Q: What does GGA-PBEsol give for In₂NP (space group P3m1)?
A: The unit cell volume (Z = 1) is 80.21 Å³.

Q: What does r²SCAN give for Sr₆SeSTe₄ (space group C2/m)?
A: The unit-cell volume is 832.6 Å³ and the number of atoms in the cell is 24.

Q: What does r²SCAN give for Hf6NbN8 (space group Fm-3m)?
A: The volume of the conventional unit cell is 719.4 Å³, the number of atoms in the cell is 60 and the volume per atom is 11.99 Å³.

Q: What does EAM (force field) give for L10 PtFe?
A: The unit cell volume is 25.69 Å³, the number of atoms in the cell is 2 and the volume per atom is 12.84 Å³.

Task: estimate the r²SCAN result for SrCaRu₂Ge₂ (space group P4mm).
Answer: cell volume 131.6 Å³ and number of atoms in the cell 6

Task: estimate the r²SCAN+U result for NiFeO₃ (space group R3).
Answer: conventional cell volume (hexagonal axes, 30 atoms) 290.7 Å³

Task: estimate the GGA-PBE result for YFe₉Sn₄ (space group I4/mcm).
Answer: cell volume (Z = 4) 895.4 Å³

Task: estimate the vdW-DF-cx result for InAlPCl (space group R3m).
Answer: conventional cell volume (hexagonal axes, 12 atoms) 279.8 Å³

Task: estimate the SevenNet-l3i5 (machine-learned potential) result for Li₂ScAlO₄ (space group R3̄m).
Answer: cell volume V (hexagonal axes) 543.7 Å³ and number of atoms in the cell 48

Task: estimate the DFT-LDA result for fluorite TiO2 (space group Fm-3m).
Answer: unit cell volume (12 atoms) 106.8 Å³ and volume per atom 8.896 Å³

Task: estimate the DFT-LDA result for InSnSe₃ (space group P3̄1m).
Answer: cell volume (Z = 2) 266.0 Å³

Q: What does mBEEF give for CsKPdO2 (space group C2/m)?
A: The volume of the conventional unit cell is 399.1 Å³ and the number of formula units Z is 4.

Q: What does MEAM (force field) give for Ti₃Pd₅ (space group P4/mmm)?
A: The unit cell volume is 121.9 Å³, the number of formula units Z is 1 and the volume per atom is 15.23 Å³.

Task: estimate the GGA-PBE result for LiC₂ (space group P6/mmm).
Answer: unit cell volume 20.34 Å³ and number of atoms in the cell 3

Task: estimate the GGA-PBEsol result for ScAgZnAl (space group F4̄3m).
Answer: volume of the conventional unit cell 265.3 Å³, number of formula units Z 4 and volume per atom 16.58 Å³

Q: What does r²SCAN give for NbTaN₂ (space group P6̄m2)?
A: The unit cell volume is 43.37 Å³, the number of formula units Z is 1 and the volume per atom is 10.84 Å³.

Task: estimate the GGA-PBE result for KH (space group Fm-3m).
Answer: volume of the conventional unit cell (Z = 4) 185.0 Å³ and volume per atom 23.12 Å³

Q: What does r²SCAN+rVV10 give for Pb2Bi2HgTe5 (space group P-3m1)?
A: The unit cell volume (10 atoms) is 347.9 Å³ and the volume per atom is 34.79 Å³.

Task: estimate the r²SCAN result for orthorhombic perovskite NaVF₃.
Answer: unit-cell volume (20 atoms) 241.8 Å³

Task: estimate the PET-OMat-S (machine-learned potential) result for Cu3AsS3Se (space group Amm2).
Answer: unit cell volume (32 atoms) 621.9 Å³

Task: estimate the HSE result for RhNbO₄ (space group Cmmm).
Answer: conventional cell volume 131.9 Å³ and number of formula units Z 2

Task: estimate the r²SCAN+rVV10 result for Ra₃Ti₂S₇ (space group I4/mmm).
Answer: cell volume V 597.6 Å³ and number of formula units Z 2

Task: estimate the GGA-PBEsol result for KAuS (space group Pnma).
Answer: conventional cell volume 366.8 Å³ and number of atoms in the cell 12

Q: What does HSE give for Zn₃In₂Se₆ (space group R3)?
A: The volume of the conventional unit cell (hexagonal axes, 33 atoms) is 860.0 Å³.